First-principles data

Cr$_2$MnZn (space group P4mm) by r2SCAN meta-GGA -> volume of the unit cell (4 atoms) 56.32 Å³, volume per atom 14.08 Å³
Ca$_2$YW$_2$O$_8$(AsO$_4$) (space group I4$_1$/a) by HSE06 hybrid DFT -> volume of the unit cell (Z = 4) 902.2 Å³
BaCuZnGe$_2$ (space group I-4m2) by HSE12 -> volume of the unit cell (Z = 2) 209.2 Å³
LaZrO2 (space group C2/m) by r2SCAN meta-GGA -> volume of the unit cell (Z = 16) 997.1 Å³
Mn$_2$Pu$_5$S$_{12}$ (space group C2/m) by r2SCAN meta-GGA -> volume of the unit cell (38 atoms) 869.1 Å³
Cs$_3$B$_3$O$_4$(OH)$_4$·2H$_2$O (space group Cmc2$_1$) by r2SCAN meta-GGA -> volume of the unit cell 1140 Å³, number of atoms in the cell 96
LaAuZnAl$_2$ (space group I-4m2) by DFT (PBEsol) -> volume of the unit cell (10 atoms) 200.8 Å³, volume per atom 20.08 Å³
Ti3C2Al (space group P63/mmc) by DFT (PBEsol) -> volume of the unit cell 149.2 Å³, number of formula units Z 2
Co$_2$PdPtGe$_2$ (space group P2$_1$/m) by r2SCAN meta-GGA -> volume of the unit cell 160.6 Å³, number of formula units Z 2
NaYTe2 (space group R-3m) by r2SCAN meta-GGA -> volume of the unit cell (hexagonal axes) 381.2 Å³, number of formula units Z 3
Sr2SiP4 (space group I-42d) by r2SCAN meta-GGA -> volume of the unit cell (Z = 4) 670.0 Å³
BaMg$_2$AgSi (space group Fmm2) by DFT-LDA -> volume of the unit cell 474.9 Å³, number of formula units Z 4, volume per atom 23.74 Å³
K2MnPdCl6 (space group P4/m) by r²SCAN+U -> volume of the unit cell (10 atoms) 244.0 Å³
ReOF$_2$ (space group C2/m) by r²SCAN+rVV10 -> volume of the unit cell (Z = 4) 217.6 Å³
Cu3Au-type Pt$_3$Sn by DFT (PBEsol) -> volume of the unit cell (Z = 1) 64.31 Å³
SrPdGa (space group P-62m) by PET-OMat-S (machine-learned potential) -> volume of the unit cell 206.3 Å³, number of formula units Z 3